According to HSE06+D3, MgBe2N2 (P-3m1) has a conventional cell volume of 36.20 Å³, a number of atoms in the cell of 5 and a volume per atom of 7.240 Å³.

According to rigid-ion Morse (force field), GeTi3O8 (C2/m, no. 12) has a conventional cell volume of 244.6 Å³ and a number of formula units Z of 2.

At the r2SCAN level, ZrBeSi (P6_3/mmc, no. 194) shows a cell volume V (Z = 2) of 87.18 Å³ and a volume per atom of 14.53 Å³.

According to PBE+D3(BJ), WMoSe2S2 (P3m1) has a cell volume of 110.9 Å³ and a number of formula units Z of 1.

At the PBEsol level, TiRuSi (P-62m) shows a cell volume (9 atoms) of 125.7 Å³.

At the r²SCAN+rVV10 level, Rb4ScSbCl12 (P4/mmm, no. 123) shows a volume of the conventional unit cell of 500.9 Å³, a number of atoms in the cell of 18 and a volume per atom of 27.83 Å³.

At the r2SCAN level, Y15Bi16NiO48 (P1, no. 1) shows a volume of the conventional unit cell of 1252 Å³, a number of formula units Z of 1 and a volume per atom of 15.65 Å³.

At the r2SCAN level, NaGeNbO5 (C2/c) shows a unit cell volume (Z = 4) of 411.2 Å³.